First-principles data

Crystal, Space group, Functional, Result
Sr2IrPt3Ga4, P-4m2, r2SCAN, interband contribution to ε2 at 0.5 eV 63; interband contribution to ε2 at 0.75 eV 69; interband contribution to ε2 at 1 eV 39; interband contribution to ε2 at 1.25 eV 30; interband contribution to ε2 at 1.5 eV 25; interband contribution to ε2 at 2 eV 19
Rh2PdGe2, P4/mbm, r2SCAN, interband contribution to ε2 at 0.5 eV 41; interband contribution to ε2 at 0.75 eV 34; interband contribution to ε2 at 1 eV 33; interband contribution to ε2 at 1.25 eV 32; interband contribution to ε2 at 1.5 eV 24; interband contribution to ε2 at 2 eV 12
LaPdPb, P-62m, r2SCAN, interband contribution to ε2 at 3 eV 15; interband contribution to ε2 at 5 eV 9.1
Sc3In2Se6, C2/m, r²SCAN+rVV10, interband contribution to ε2 at 0.5 eV 4.2; interband contribution to ε2 at 0.75 eV 2.0; interband contribution to ε2 at 1 eV 0.79; interband contribution to ε2 at 1.25 eV 1.4; interband contribution to ε2 at 1.5 eV 3.0; interband contribution to ε2 at 2 eV 4.3